DFT results

Task: estimate the DFT-HSE06 result for SrCuMnS3 (P21/m).
Answer: calculated smallest direct band-gap energy E_g,dir 0.28 eV

Q: What does DFT-r2SCAN give for AgSn (P2₁/m, No. 11)?
A: The unscreened Drude plasma frequency ħω_p is 7.79 eV, the minimum principal-axis bare plasma energy ħω_p,min is 7.03 eV, the lowest plasmon frequency is 11.05 eV, the LSPR quality factor −ε′/ε″ (λ = 633 nm) is 0.87, the solar absorptance of an opaque sample is 23 % and the luminous transmittance of a 10 nm thick film is 20 %.

Task: estimate the r2SCAN+rVV10 result for PuBr₂F (P6₃/mmc, No. 194).
Answer: magnetic moment per atom 1.25 μB/atom

Task: estimate the DFT-r2SCAN result for the Sb 3d core level of famatinite Cu₃SbS₄ (I4̄2m, No. 121) (reference: antimony, in space group 166).
Answer: core-level binding energy referenced to the Fermi level 529.33 eV, XPS chemical shift 1.13 eV, initial-state term of the binding energy shift ΔE_B 1.05 eV and screening contribution to ΔE_B 0.09 eV

Q: What does r2SCAN + spin-orbit coupling give for electrons in Sc2O2S (P-3m1)?
A: The maximum PF/τ at 300 K is 7.7 ×10¹⁰ W/(m K² s), the maximum PF/τ at 600 K is 21 ×10¹⁰ W/(m K² s) and the maximum PF/τ at 900 K is 35 ×10¹⁰ W/(m K² s).

Q: What does DFT-r2SCAN give for Ni₂RuPt₃ (Cmmm, No. 65)?
A: The Fermi-level DOS projected onto Ni 3d orbitals (per eV per Ni atom) is 1.26, the Fermi-level DOS projected onto Ru 4d orbitals (per eV per Ru atom) is 1.47 and the Fermi-level DOS projected onto Pt 5d orbitals (per eV per Pt atom) is 0.69.

Task: estimate the r2SCAN+rVV10 result for BiSbS₃ (Pnma, No. 62).
Answer: average on-site force constant of Bi 101 N/m, average on-site force constant of Sb 108 N/m and average on-site force constant of S 93 N/m

Task: estimate the r2SCAN+U shifted to the HSE06 gap result for Ba₂CoNpO₆ (Fm3̄m, No. 225).
Answer: direct absorption onset at α = 10 μm⁻¹ 3.47 eV, coefficient of direct absorption for 589 nm light 0.00 per μm and ideal solar cell efficiency for a 0.5 μm thick absorber with direct absorption only 1.6 %

Task: estimate the HSE06 + spin-orbit coupling result for AlSiS (R-3m).
Answer: Seebeck coefficient S_a of the undoped material at 900 K 237 μV K⁻¹ and intrinsic S_cc(900 K) -1028 μV K⁻¹

Task: estimate the r2SCAN+rVV10 result for Tl3La2NpTe6 (C2/m).
Answer: electron effective mass at 2° from the a axis 0.61 mₑ, electron mass parallel to the b-axis 0.73 mₑ and electron mass 2° off the ab-plane normal 2.4 mₑ

Task: estimate the PBEsol on HSE06 bands result for electrons in Al8SbAs7 (F-43m).
Answer: carrier drift mobility (300 K) 760 cm² V⁻¹ s⁻¹, weighted mobility μ_w at 300 K 100 cm² V⁻¹ s⁻¹, carrier diffusion coefficient at 300 K 20 cm²/s, transport relaxation time τ at 300 K 120 fs, relative contribution of the acoustic branches to electrical resistivity (nearest 5%) 5 and conductivity mass (300 K) 0.29 mₑ

Q: What does DFT-r2SCAN give for Sr₃Au₂Zn₄ (C2/m, No. 12)?
A: The hyperbolic window width is 0.00 eV and the average interband dielectric loss factor ε″ over the 800–2500 nm band is 23.

Task: estimate the r2SCAN+D3(BJ) result for BaIn₂O₄ (R3̄m, No. 166) (+5.4% shear deformation between [11̄00] and [112̄0]).
Answer: energy relative to the unstrained structure 2.622 meV/atom and shearing stress 0.909 GPa

Task: estimate the r2SCAN+rVV10 result for the (101̄) surface plane of Sr₄Te₃Se (P2/c, No. 13) (Sr₄Te₃Se-terminated, with Sr₄Te₃Se beneath).
Answer: average surface stress (f_xx + f_yy)/2 (positive in tension) 0.7 N/m

Task: estimate the DFT-r2SCAN result for substitutional carbon on the nitrogen site (CN) (site 4 of 4) in Ti₅Ta₃N₄ (P4mm, No. 99) (substituted fraction x = 1/16) (remark: doubtful: the cells may differ in a second way, such as a distortion that only some of them made, so their differences needn't come from the stated change).
Answer: density of electronic states g(E) within roughly 0.4 eV on either side of the Fermi level 0.508 states/eV per atom

Q: What does DFT-PBEsol give for MnCr₂GeS₆ (R3, No. 146) (R3 chemical order, 75% hetero-pairs)?
A: The density of electronic states g(E) within roughly 0.4 eV on either side of the Fermi level is 0.446 states/eV per atom, the spin polarisation near the Fermi level is -58.54 %, the max. atomic spin moment m_s is 2.572 μ_B and the energy relative to the R3 ordering with 100% unlike pairs is 2.504 meV/atom.